rhombohedral Y₃Mn₃Zn₂N₂ in No. 166; GGA-PBEsol; unit-cell volume (hexagonal axes): 954.5 Å³; number of atoms in the cell: 60; volume per atom: 15.91 Å³
tetragonal Hf₂Au₃Cu in No. 99; GGA-PBEsol; unit-cell volume: 103.2 Å³; number of atoms in the cell: 6
monoclinic Li₃NbO₄ in No. 12; AM05; unit-cell volume (Z = 2): 149.8 Å³; volume per atom: 9.360 Å³
tetragonal KTlTeCl₆ in No. 131; LDA; unit-cell volume: 465.6 Å³; number of formula units Z: 2
inverse perovskite Ba₃PbO; PET-MAD-S 1.6 (machine-learned potential); unit-cell volume (Z = 1): 164.7 Å³
monoclinic Cr₃Rh₄ in No. 12; MACE-MPA-0 (machine-learned potential); unit-cell volume: 187.7 Å³; number of formula units Z: 2
TbGeO3F in Cmc21; r²SCAN; unit-cell volume (24 atoms): 271.2 Å³
scheelite-type ZrSiO₄; AM05; unit-cell volume: 235.1 Å³; number of formula units Z: 4
orthorhombic Lu₂OF₄ in No. 51; r²SCAN; unit-cell volume (Z = 2): 223.3 Å³
monoclinic Al₂ScIn₃N₆ in No. 5; PET-MAD-S 1.6 (machine-learned potential); unit-cell volume: 262.7 Å³; number of atoms in the cell: 24; volume per atom: 10.95 Å³
triclinic C₁₂H₁₁N₃O₃ in No. 2; r²SCAN+rVV10; unit-cell volume (Z = 2): 524.9 Å³
orthorhombic BaFeF₄ in No. 36; PBE0; unit-cell volume: 372.5 Å³; number of atoms in the cell: 24
tetragonal LaInSb in No. 129; r²SCAN+rVV10; unit-cell volume (Z = 2): 194.2 Å³
trigonal CaPdSeO₆ in No. 149; MACE-MPA-0 (machine-learned potential); unit-cell volume: 114.3 Å³; number of atoms in the cell: 9
VMoSiGe in Pmm2; r²SCAN; unit-cell volume (8 atoms): 116.7 Å³
orthorhombic ScCoSb in No. 62; r²SCAN; unit-cell volume: 216.2 Å³; number of atoms in the cell: 12; volume per atom: 18.02 Å³
monoclinic BaInF₅ in No. 14; r²SCAN; unit-cell volume: 908.9 Å³; number of atoms in the cell: 56; volume per atom: 16.23 Å³
trigonal Ni₃₁Si₁₂ in No. 150; AM05; unit-cell volume (43 atoms): 455.4 Å³
tetragonal CdSnS₂ in No. 123; r²SCAN; unit-cell volume: 88.97 Å³; number of formula units Z: 1; volume per atom: 22.24 Å³
rock-salt AgBr in No. 225; r²SCAN+SOC; unit-cell volume (Z = 4): 193.3 Å³
Ba4In2O in P21/m; r²SCAN; unit-cell volume: 573.3 Å³; number of formula units Z: 2
monoclinic Na₂Ag₂F₉ in No. 12; r²SCAN; unit-cell volume (26 atoms): 330.5 Å³; volume per atom: 12.71 Å³
orthorhombic Ta₃Nb₃W₄Mo₄ in No. 65; r²SCAN; unit-cell volume: 465.0 Å³; number of formula units Z: 2; volume per atom: 16.61 Å³
orthorhombic In₄PAs₃ in No. 38; GGA-PBE; unit-cell volume: 457.7 Å³; number of formula units Z: 2